Computed values

Within r2SCAN, LaPtCu<sub>2</sub>Ga<sub>2</sub> (Cmmm, #65) is found to have a lanthanum 5d occupation number per atom of 2.3, a normalized first moment of the occupied La 5d projected density of states about E<sub>F</sub> of -2.65 eV, a lanthanum 4f occupation number per atom of 0.2, a normalized first moment of the occupied La 4f projected density of states about E<sub>F</sub> of -2.25 eV, a platinum 5d occupation number per atom of 9.0 and a normalized first moment of the occupied Pt 5d projected density of states about E<sub>F</sub> of -3.61 eV.